At the PET-OMat-S (machine-learned potential) level, PtNiGeSi (Pmn2_1, #31) shows a unit cell volume (Z = 2) of 116.5 Å³. According to PET-OMat-S (machine-learned potential), HfTi2C2 (P3m1) has a cell volume V of 134.3 Å³ and a number of formula units Z of 2. At the r²SCAN level, Sr2Cr3As2O2 (I-4m2, #119) shows a unit cell volume (Z = 2) of 305.3 Å³. At the r2SCAN+rVV10 level, SeO2 (selenium dioxide) (Pmc2_1, #26) shows a unit cell volume (Z = 4) of 186.1 Å³. According to GGA-PBEsol, Zr2V3Mn (R-3m, #166) has a volume of the unit cell (hexagonal axes, 18 atoms) of 277.2 Å³ and a volume per atom of 15.40 Å³. According to r²SCAN, LaY2Ru2 (P4/mbm, #127) has a unit cell volume (10 atoms) of 229.8 Å³. According to HSE06, Pt5Ga (P-62m, #189) has a unit cell volume (6 atoms) of 90.41 Å³ and a volume per atom of 15.07 Å³. According to r²SCAN, HfCo2B2 (I4/mmm) has a unit cell volume of 100.0 Å³ and a number of formula units Z of 2. According to LDA, ilmenite-type MgSnO3 (R-3) has a volume of the conventional unit cell (hexagonal axes, Z = 6) of 337.0 Å³. At the r2SCAN-L level, Ti6In2N (Fm-3m, #225) shows a cell volume (Z = 4) of 582.3 Å³ and a volume per atom of 16.17 Å³. According to r2SCAN+rVV10, RbKGeSe2S (C2/m, #12) has a unit cell volume (24 atoms) of 738.7 Å³ and a volume per atom of 30.78 Å³. At the LDA level, HfZn (P4/nmm, #129) shows a unit cell volume (4 atoms) of 66.48 Å³. According to r²SCAN, AcWN3 (R3c, #161) has a volume of the conventional unit cell (hexagonal axes, 30 atoms) of 407.7 Å³. According to BLYP+D3(BJ), In6SbAs4P (Cm) has a unit-cell volume of 711.4 Å³, a number of formula units Z of 2 and a volume per atom of 29.64 Å³. At the PET-OMAD-S (machine-learned potential) level, beta-molybdenum disilicide (P6_222, #180) shows a unit cell volume of 118.9 Å³, a number of atoms in the cell of 9 and a volume per atom of 13.22 Å³. According to r²SCAN, Sc4MgZn5 (P4/mmm) has a unit cell volume of 182.5 Å³, a number of formula units Z of 1 and a volume per atom of 18.25 Å³. According to r²SCAN, RbFe2As2 (I4/mmm, #139) has a cell volume V (10 atoms) of 228.3 Å³ and a volume per atom of 22.83 Å³. According to r²SCAN, Nb3Ag (C2/m, #12) has a cell volume V of 1144 Å³ and a number of formula units Z of 16. According to r2SCAN+rVV10, Sn (tin) (I4/mmm, #139) has a unit cell volume (8 atoms) of 295.0 Å³. At the HSE12s level, Lu4ZrAg5 (P4/mmm) shows a cell volume V (10 atoms) of 225.5 Å³. At the PBE+D4 level, B1 lithium bromide shows a volume of the conventional unit cell of 159.8 Å³ and a number of formula units Z of 4. At the MACE-MPA-0+D3(BJ) (machine-learned potential) level, β-vanadium pentoxide shows a cell volume (14 atoms) of 163.5 Å³ and a volume per atom of 11.68 Å³. According to GGA-PBE, K2PtC2 (P-3m1, #164) has a volume of the conventional unit cell of 122.9 Å³ and a number of formula units Z of 1. According to r2SCAN+rVV10, Ag2HgBr4 (silver tetrabromomercurate) (Fd-3m, #227) has a conventional cell volume of 1583 Å³ and a number of atoms in the cell of 56.